Simulation summary

Within DFT-r2SCAN, Cu3HfSe4 (#215) is found to have a calculated band gap of 0.00 eV. Within r2SCAN+rVV10, C4H10Cl2N10Zn (C2/c) (+2.4% biaxial strain in the (001) plane) is found to have a calculated band gap of 4.67 eV.